Computed values

Ba$_{6}$AuZn$_{2}$N [P2$_{1}$/c] by r2SCAN meta-GGA → number of 5p electrons per barium atom in filled states 6.0, Ba 5p-band center vs. E$_{F}$ (occupied states) -14.26 eV, number of 5d electrons per gold atom in filled states 9.9, Au 5d-band center vs. E$_{F}$ (occupied states) -4.90 eV, number of 3d electrons per zinc atom in filled states 10, Zn 3d-band center vs. E$_{F}$ (occupied states) -7.25 eV
Ba$_{2}$LaRhO$_{6}$ [C2/m] by MACE-MPA-0 (machine-learned potential) (remark: without LO-TO splitting) → maximum zone-center phonon frequency (no LO-TO splitting) 664 cm^-1
Mg$_{2}$Ag$_{5}$Sn$_{2}$ [Amm2] by r2SCAN meta-GGA → unscreened plasma energy of the conduction electrons 5.59 eV, smallest eigenvalue of the unscreened plasma frequency tensor 5.41 eV, lowest plasmon energy 10.18 eV, −Re(ε)/Im(ε) at a wavelength of 633 nm 0.73, absorptance averaged over the solar spectrum in the opaque limit 28 %, T$_{lum}$ (film thickness 10 nm) 18 %
cuprite red copper oxide, pair made of magnesium at the copper position and a vacancy on the oxygen sublattice (Mg$_{Cu}$–V$_{O}$) by HSE06 hybrid DFT (remark: Mg_Cu–v_O(+1) has rearranged away from the named sites) → association energy for E$_{F}$ at the VBM (positive means attraction) 0.22 eV, association energy for E$_{F}$ at midgap (positive means attraction) 0.22 eV
Ca$_{2}$Hf$_{3}$O$_{8}$ [C2/m] by r2SCAN meta-GGA → crystallographic density D$_{x}$ 6.75 g/cm^3, energy relative to the most stable decomposition products 62 meV atom⁻¹, energy of cohesion 7.16 eV per atom
InSb$_{2}$S$_{4}$Cl [C2/m] by r²SCAN+rVV10 → ΔE$_{f}$ -0.62 eV per atom
Ag2In2Te3S [C2], electrons by HSE06 with spin–orbit coupling → peak relaxation-time-normalized power factor at 300 K 1.2 ×10¹⁰ W/(m K² s), peak relaxation-time-normalized power factor at 600 K 3.4 ×10¹⁰ W/(m K² s), peak relaxation-time-normalized power factor at 900 K 6.1 ×10¹⁰ W/(m K² s)
Ca$_{2}$Os$_{3}$B$_{5}$ [C2] by r2SCAN meta-GGA → elastic constant C$_{46}$ 0.5 GPa
junction between BiGaO$_{3}$ and KSbO$_{3}$ (substrate: NdGaO$_{3}$(001)) by a dielectric-dependent hybrid with spin–orbit coupling (remark: this method failed a lab check: barrier for electrons) → CBM of KSbO$_{3}$ relative to BiGaO$_{3}$ -2.726 eV
Na2SrVO(PO4)2 [Pnma] by r²SCAN+U → elastic constant C$_{11}$ 156 GPa, elastic constant C$_{12}$ 44.3 GPa, elastic constant C$_{13}$ 48.8 GPa, elastic constant C$_{22}$ 168 GPa, elastic constant C$_{23}$ 71.2 GPa, elastic constant C$_{33}$ 143 GPa
Y$_{3}$Pt$_{2}$Ag [Cmmm] by r2SCAN meta-GGA → spectral extent of optical hyperbolicity 0.00 eV, average imaginary part of the interband relative permittivity (800–2500 nm) 20
La$_{2}$CoZnIn [P4/mmm] by r2SCAN meta-GGA → mean Bader effective charge Q$_{B}$ of La 1.15 e, mean Bader effective charge Q$_{B}$ of Co -0.98 e, mean Bader effective charge Q$_{B}$ of Zn -0.26 e, mean Bader effective charge Q$_{B}$ of In -1.06 e